Computed values

Co3Fe2Ge(10-10) (P-3m1) (terminated by a half layer of CoGe over FeCo) was studied in DFT-r2SCAN, where its displacement of surface cobalt atoms away from the middle of the slab equals -0.20 Å and its displacement of surface germanium atoms away from the middle of the slab equals -0.04 Å. Within DFT-r2SCAN, the (010) surface of KNH2SO3 (Pbcm) (ending in 2 O over 2 H) is found to have a displacement of surface oxygen atoms away from the middle of the slab of -0.10 Å. KCN(100) (Pmmn) (terminated by a half layer of KCN over KCN) was studied in DFT-r2SCAN, where its displacement of surface potassium atoms away from the middle of the slab equals 0.06 Å, its displacement of surface carbon atoms away from the middle of the slab equals -0.10 Å and its displacement of surface nitrogen atoms away from the middle of the slab equals 0.10 Å. Within DFT-r2SCAN, Ti2HfC2(0001) (R-3m) (terminated by Ti over C) is found to have a displacement of surface titanium atoms away from the middle of the slab of -0.05 Å. Within DFT-r2SCAN, the (110) surface of PtAsP (P213) (ending in As over Pt2AsP) is found to have a displacement of surface arsenic atoms away from the middle of the slab of -0.01 Å. Within DFT-r2SCAN, W2As3(100) (C2/m) (terminated by As over As, As and W) is found to have a displacement of surface arsenic atoms away from the middle of the slab of 0.14 Å. InPd2Hf2Sb(101) (I-42d) (terminated by a half layer of Pd over HfSb) was studied in DFT-r2SCAN, where its displacement of surface palladium atoms away from the middle of the slab equals -0.17 Å. Within DFT-r2SCAN, D03 Mg3La(110) (terminated by Mg3La over Mg3La) is found to have a displacement of surface lanthanum atoms away from the middle of the slab of -0.04 Å. Ga2Nb3(110) (P4/mbm) (terminated by a half layer of Nb2Ga2 over Ga) was studied in DFT-r2SCAN, where its displacement of surface niobium atoms away from the middle of the slab equals -0.41 Å and its displacement of surface gallium atoms away from the middle of the slab equals -0.10 Å. Within r²SCAN+rVV10, the (0001) surface of Sb2Se3 (R-3c) (ending in Sb over 3 Se) is found to have a displacement of surface antimony atoms away from the middle of the slab of -0.48 Å. The (11-20) surface of ZnP2N4 (R-3) (ending in ZnP2 over 6 N) was studied in DFT-r2SCAN, where its displacement of surface zinc atoms away from the middle of the slab equals -0.59 Å. Within DFT-r2SCAN, AlIrY(101) (Pnma) (terminated by YIr over Y) is found to have a displacement of surface iridium atoms away from the middle of the slab of -0.23 Å and a displacement of surface yttrium atoms away from the middle of the slab of -0.05 Å. Within DFT-r2SCAN, CsLaS2O8(100) (P2_1/c) (terminated by Cs over 2 O) is found to have a displacement of surface cesium atoms away from the middle of the slab of -0.32 Å. Within DFT-r2SCAN, Ba2CuO6H6(010) (P2_1/c) (terminated by H over a half layer of O4H2 and BaH) is found to have a displacement of surface hydrogen atoms away from the middle of the slab of -0.20 Å. Within DFT-r2SCAN, NbBiO4(010) (Cmc2_1) (terminated by O over Bi) is found to have a displacement of surface oxygen atoms away from the middle of the slab of -0.14 Å. Within r²SCAN+U, double perovskite NbCoSr2O6(111) (Fm-3m) (terminated by a half layer of Co over SrO3) is found to have a displacement of surface cobalt atoms away from the middle of the slab of -0.39 Å. Within DFT-r2SCAN, the (001) surface of PdSn (Pnma) (ending in Sn over Pd) is found to have a displacement of surface tin atoms away from the middle of the slab of -0.11 Å. Within DFT-r2SCAN, ZnMgLa2Se5(010) (Cmc2_1) (terminated by Se over Se) is found to have a displacement of surface selenium atoms away from the middle of the slab of -0.08 Å. Within DFT-r2SCAN, TiLaNaO4(001) (P4/nmm) (terminated by Na over O) is found to have a displacement of surface sodium atoms away from the middle of the slab of -0.08 Å. Co2EuAs2(101) (I4/mmm) (terminated by As over Co) was studied in DFT-r2SCAN, where its displacement of surface arsenic atoms away from the middle of the slab equals 0.03 Å. Within r²SCAN+rVV10, HfMgBa2Se5(010) (Cmc2_1) (terminated by a half layer of Se over Mg) is found to have a displacement of surface selenium atoms away from the middle of the slab of 0.05 Å. LaSb2(001) (Cmce) (terminated by Sb over La) was studied in r²SCAN+rVV10, where its displacement of surface antimony atoms away from the middle of the slab equals -0.22 Å. Within r²SCAN+rVV10, In4Sb3As(100) (P-43m) (terminated by a half layer of SbAs over 2 In) is found to have a displacement of surface antimony atoms away from the middle of the slab of 0.14 Å and a displacement of surface arsenic atoms away from the middle of the slab of -0.07 Å. Within r²SCAN+rVV10, V2O5(011) (Pnma) (terminated by O over V) is found to have a displacement of surface oxygen atoms away from the middle of the slab of -0.06 Å.